Y2Pt3PdGa2 (space group P3m1)
functional: DFT (LDA)
volume of the conventional unit cell (Z = 1): 142.1 Å³

Sc3Rh2Ga (space group P4/mmm)
functional: DFT-r2SCAN
unit cell volume (6 atoms): 103.6 Å³
volume per atom: 17.27 Å³